Computed values

| crystal | symmetry | functional | result |
|---|---|---|---|
| La2MgIrO6 | R-3 | r2SCAN | nearest neighbours (Ir–O) 2.01 Å; nearest neighbours (Mg–O) 2.04 Å; nearest neighbours (La–O) 2.40 Å |
| barium copper oxide BaCuO₂ | P4/mmm, tetragonal | PBEsol | lowest optical phonon at the zone centre (negative if imaginary) 135.1 cm⁻¹ |
| intermetallic Mg₂HfPd₃ | P4/mmm, tetragonal | r2SCAN | mean Bader basin volume (Mg) 5.8 Å³; mean Bader basin volume (Hf) 13.3 Å³; mean Bader basin volume (Pd) 25.4 Å³ |
| PbAc3Ga5O14 | P321 | r2SCAN | vibrational free energy (50 K) 61 meV/atom; vibrational free energy (100 K) 58 meV/atom; vibrational free energy (200 K) 46 meV/atom; vibrational free energy (298 K) 26 meV/atom; vibrational free energy (600 K) -72 meV/atom; vibrational free energy (1000 K) -258 meV/atom |